Calculated properties

## yttrium zirconium boride YZr$_{3}$B$_{8}$ in P6/mmm, No. 191
r²SCAN results
formation energy: -0.97 eV per atom

## Ta6InSb in Pm-3
r²SCAN results
formation energy: -0.05 eV per atom

## Sc$_{6}$InP$_{2}$Se$_{3}$ in C2/m, No. 12
r²SCAN results
formation energy: -1.55 eV per atom

## cerium nickel beryllium silicide Ce$_{2}$Ni$_{3}$BeSi$_{4}$ in P$\bar{4}$m2, No. 115
r²SCAN results
formation energy: -0.76 eV per atom